Calculated properties

chalcopyrite ZnSiAs2 (I-42d), (110) surface / the study of adsorption in HSE06+D4 (starting from r²SCAN+rVV10's structures) / O adsorption energy (HSE06+D4) 0.23 eV / S adsorption energy (HSE06+D4) -0.31 eV / E_ads(O) − E_ads(S) (HSE06+D4) 0.541 eV
Mg2In2S5(0001) (P-3m1) / the study of adsorption in HSE06+D4 (starting from r²SCAN's structures) / O adsorption energy (HSE06+D4) 2.79 eV / S adsorption energy (HSE06+D4) 1.89 eV / E_ads(O) − E_ads(S) (HSE06+D4) 0.906 eV